DFT results

[DFT (r2SCAN)] KGeO(AsO4) [Cmce], (001)-oriented surface: surface ionization energy = 5.26 eV
[DFT-PBEsol] GaAl4N5 [I4/m], -3% [100] uniaxial strain: calculated band gap = 3.22 eV
[r2SCAN+rVV10] tetragonal MoO2(100) deposited on cubic RuAl(110): work of separation = 2.31 J/m², shortest distance across = 1.88 Å, contact potential = 1.54 eV
[r2SCAN+rVV10 with HSE06 band edges] cubic BN(110) on rhombohedral CaGa2As2(10-14): valence offset (film less substrate) = -4.36 eV, conduction offset (film less substrate) = 1.03 eV
[r2SCAN+rVV10] amorphous Ge16As17Se67 (remark: a learned potential made the glass; this method failed its lab check; its conductivities tend to be low): Allen-Feldman thermal conductivity (100 K) = 0.126 W/(m K), Allen-Feldman thermal conductivity (150 K) = 0.135 W/(m K), Allen-Feldman thermal conductivity (200 K) = 0.138 W/(m K), Allen-Feldman thermal conductivity (250 K) = 0.140 W/(m K), Allen-Feldman thermal conductivity (400 K) = 0.143 W/(m K), Allen-Feldman thermal conductivity (500 K) = 0.143 W/(m K)
[r2SCAN+rVV10] Sr6Ca3Sn7Se16 [Pm-3n], (100)-oriented surface: surface energy = 0.43 J/m2
[DFT (r2SCAN)] MgTi4S8 [R-3m]: resistivity times mean free path along worst axis = 38.9 ×10⁻¹⁶ Ω m², spin polarisation of current = 31 %
[hybrid DFT (HSE06)] PbBi4S7 [Cm]: calculated least direct gap = 1.49 eV, calculated band gap with spin-orbit coupling = 0.76 eV, calculated least direct gap with spin-orbit coupling = 0.83 eV
[hybrid DFT (HSE06)] monoclinic HfO2 [P21/c], C on O's site next to C on O's site (remark: C_O–C_O(+4) has rearranged away from the named sites; a level of C_O–C_O may be missing): transition level above valence band (+4/+2) = 1.89 eV, transition level below conduction band (+4/+2) = 3.80 eV
[r2SCAN+rVV10] I4/mmm Ba3In2O6(001) on F-43m InP(100): work of separation = 0.93 J/m², shortest distance across = 2.17 Å, interface dipole = -1.85 eV
[r2SCAN+rVV10] ZnInAsTe [Pmn21], neutral Te vacancy: change of the net moment by a vacancy = 0.00 μB
[DFT (r2SCAN)] LuNiAl [P-62m]: plasma energy = 4.4 eV, root mean square Fermi speed = 0.46 ×10⁶ m/s, states of both spins at Fermi level = 0.62 per eV per atom, electron phonon coupling lambda = 0.41, transport electron phonon coupling = 0.46, phonon energy below which half of the transport coupling lies = 13 meV
[PET-MAD-S 1.6 (machine-learned potential)] Ta4Ge3P [R-3m]: shear modulus (Hill average) = 47.80 GPa, Young's modulus (Hill average) = 129.3 GPa, elastic constant C11 = 219.1 GPa, elastic constant C12 = 100.8 GPa, elastic constant C13 = 132.0 GPa, elastic constant C33 = 157.8 GPa
[hybrid DFT (HSE06)] Rh8Ag [I4/mmm], in the unit cell of Pt8Ag: density of states within about 0.2 eV of the Fermi level = 0.914 states/eV per atom
[DFT (r2SCAN)] MgInSn4 [P21/c], 119Sn Mössbauer spectrum: mean isomer shift against CaSnO3 or SnO2 = 2.74 mm/s
[DFT (r2SCAN)] Hf5MoCo4 [P4/mmm]: volume = 16.4 Å³/atom